First-principles data

## tetragonal Br1 F24 In4 K1 P4 (I4), temperature: 300, phases: crystal
r²SCAN+rVV10 results
V<sub>cryst</sub> (AIMD, 300 K): 16.52 Å^3/atom